Zn$_2$SiO$_4$-II was studied in r²SCAN, quasi-harmonic to first order, at constant pressure, with the electrons' part, if any, where its heat capacity at constant pressure at 300 K by r2SCAN equals 123.2 J/(mol K). Experimentally, Zn2SiO4 (willemite, R-3) has a heat capacity of 123.34 J/(mol K) (298 K).
orthorhombic AgYAs$_2$ (space group Pnma, No. 62) was studied in r²SCAN, where its energy above hull equals 44 meV/atom, its cohesive energy equals 4.05 eV/atom, its states at Fermi level equals 0.12 per eV per atom, its unenhanced Sommerfeld coefficient equals 1.12 mJ/(mol K²) and its density equals 6.97 g/cm³.
monoclinic Ga$_2$Sr$_3$As$_4$ (space group C2/c, No. 15) was studied in r²SCAN+rVV10, where its vibrational entropy (50 K) equals 44.1 J/(mol K), its vibrational entropy (100 K) equals 130.5 J/(mol K), its vibrational entropy (200 K) equals 260.1 J/(mol K), its vibrational entropy (298 K) equals 343.8 J/(mol K), its vibrational entropy (600 K) equals 497.7 J/(mol K) and its vibrational entropy (1000 K) equals 611.1 J/(mol K).
Within r²SCAN+U+rVV10, hexagonal V$_2$Fr$_3$Br$_9$ (space group P6$_3$/mmc, No. 194) is found to have a vibrational entropy (50 K) of 154 J/(mol K), a vibrational entropy (100 K) of 321 J/(mol K), a vibrational entropy (200 K) of 533 J/(mol K), a vibrational entropy (298 K) of 668 J/(mol K), a vibrational entropy (600 K) of 907 J/(mol K) and a vibrational entropy (1000 K) of 1085 J/(mol K).
orthorhombic InBiO$_3$ (space group Pnma, No. 62) was studied in r²SCAN, where its isochoric heat capacity (50 K) equals 25.5 J/(mol K), its isochoric heat capacity (100 K) equals 54.5 J/(mol K), its isochoric heat capacity (200 K) equals 89.5 J/(mol K), its isochoric heat capacity (298 K) equals 105.0 J/(mol K), its isochoric heat capacity (600 K) equals 119.0 J/(mol K) and its isochoric heat capacity (1000 K) equals 122.5 J/(mol K).
Within r²SCAN, tetragonal Sn$_4$GaZn$_3$Sr$_2$ (space group P$\bar{4}$m2, No. 115) is found to have an energy above hull of 22 meV/atom, a cohesive energy of 2.77 eV/atom, a states at Fermi level of 0.23 per eV per atom, an unenhanced Sommerfeld coefficient of 5.4 mJ/(mol K²), a density of 6.13 g/cm³ and a formation energy with spin-orbit coupling of -0.384 eV/atom.
Within PBEsol+DMFT, tetragonal ZnPt$_5$Co$_4$ (space group P4/mmm, No. 123) is found to have an electronic heat capacity coefficient γ of 177.9 mJ/(mol K²).
Within PBEsol+DMFT, GdNiBi2 (space group P4/nmm) is found to have an electronic heat capacity coefficient γ of 6.260 mJ/(mol K²).
Within r²SCAN, Cu-doped Ag$_3$In (Cu on 3/15 Ag sites) is found to have a volume change on forming from the elements of -6.24 %, a heat of formation of -0.00973 eV/atom and an energy above competing phases of 0.036 eV/atom.
Within PBEsol+DMFT, hexagonal NiAgS$_2$ (space group P6$_3$/mmc, No. 194) (under biaxial strain of +2.25% in the (0001) plane, other dimensions fixed) is found to have an electronic heat capacity coefficient γ of 9.712 mJ/(mol K²).
Within PBEsol+DMFT, trigonal CoRh$_5$ (space group P$\bar{3}$m1, No. 164) is found to have an electronic heat capacity coefficient γ of 37.494 mJ/(mol K²).
Within r²SCAN, orthorhombic IrRu$_2$LaB$_2$ (space group Cmmm, No. 65) is found to have an energy above hull of 41 meV/atom, a cohesive energy of 6.57 eV/atom, a states at Fermi level of 0.52 per eV per atom, an unenhanced Sommerfeld coefficient of 7.32 mJ/(mol K²), a density of 11.28 g/cm³ and a formation energy with spin-orbit coupling of -0.563 eV/atom.